BSE on r²SCAN predicts that NbNOF6 in P4_2cm has an O K-edge linear dichroism of 14.56 Mb and a redshift of the first oxygen K-edge peak from the conduction band onset by the Bethe-Salpeter equation of 7.7 eV.
r²SCAN+U predicts that BaFe2F7 in P-1 has a G of 26.7 GPa, a Young's modulus of 69.7 GPa, a Poisson's ratio ν of 0.31, a crystal density of 4.71 g/cm^3, a B of 59.9 GPa and a universal elastic anisotropy index of 0.61.
r²SCAN gives Zr6Co2Ag in Immm a formation energy of -0.1 eV per atom.
r²SCAN predicts that In2S3 in R-3c (-3% biaxial strain in the (11-20) plane) has a minimum optical phonon frequency ω_min at the Γ point (imaginary modes negative) of 64.17 1/cm.